First-principles data

Ba3SiO5(001)/hexagonal CdSe(11-20) by r²SCAN+rVV10 => ideal work of separation 0.823 J/m², shortest interatomic distance across the interface 2.11 Å, interfacial dipole shift -2.33 eV
P-6m2 TaN(10-10) on I4/mmm Ca4P2O(001) by r²SCAN+rVV10 (remark: this method failed a lab check: work of separation) => ideal work of separation 1.20 J/m²
CuPd(110)/B-terminated TiB2(0001) by r²SCAN+rVV10 => ideal work of separation 4.22 J/m², work of adhesion Wad (at most 2γ_metal) 3.90 J/m², contact angle θ 0 °, equilibrium interfacial distance d0 1.85 Å
PtCoO2(11-20)/TiW(100) [bcc (100)] by r²SCAN+rVV10 => ideal work of separation 4.15 J/m², shortest interatomic distance across the interface 1.98 Å, work function difference (film minus the substrate) 1.10 eV